O5 Se1 Ti1 Zr1 (Pm)
functional: rev-vdW-DF2
unit cell volume (Z = 1): 102.7 Å³

As1 Mg1 Sb1 (Pna2₁)
functional: WC
unit cell volume (12 atoms): 371.6 Å³

Br6 Hg1 Pb2 (P1̄)
functional: optB86b-vdW
unit cell volume (Z = 1): 295.4 Å³

Ag3 Cu1 Sn2 Y4 (Cm)
functional: SevenNet-0 (machine-learned potential)
unit cell volume: 466.0 Å³
number of formula units Z: 2
volume per atom: 23.30 Å³

Co6 Mo1 Nb1 (P6̄m2)
functional: r2SCAN
unit cell volume (Z = 1): 91.24 Å³
volume per atom: 11.40 Å³

Au2CdSiTe4 (I-42m)
functional: N12
unit cell volume (Z = 2): 487.2 Å³
volume per atom: 30.45 Å³

Sr3Ag2Zn2As4 (P-3m1)
functional: PBEsol
unit cell volume (11 atoms): 256.9 Å³

betaII-Li₂FeSiO₄
functional: r2SCAN+U
unit cell volume (16 atoms): 164.2 Å³

Cr1 In3 Mg2 S8 (R3̄m)
functional: r2SCAN
unit cell volume (hexagonal axes): 906.4 Å³
number of formula units Z: 3

O8 Sb2 V3 (P2₁/c)
functional: PBE+U
unit cell volume (26 atoms): 400.9 Å³

Ga1 Ge1 Mn2 Ru4 (R3̄m)
functional: r2SCAN
unit cell volume (hexagonal axes, Z = 3): 318.2 Å³
volume per atom: 13.26 Å³

CaAl2C2 (P-3m1)
functional: r2SCAN
unit cell volume: 64.89 Å³
number of formula units Z: 1

Au1 Cu1 Te2 (P3m1)
functional: optB88-vdW
unit cell volume: 115.3 Å³
number of atoms in the cell: 4
volume per atom: 28.84 Å³

Nb2 Ni9 Ti4 (Cm)
functional: r2SCAN+rVV10
unit cell volume: 381.0 Å³
number of atoms in the cell: 30

Ba2 Ce1 Fe1 O6 (Fm3̄m)
functional: r2SCAN+U
unit cell volume: 584.8 Å³
number of formula units Z: 4
volume per atom: 14.62 Å³

Cl6 In8 S5 Se1 (Cm)
functional: r2SCAN+rVV10
unit cell volume (Z = 2): 1038 Å³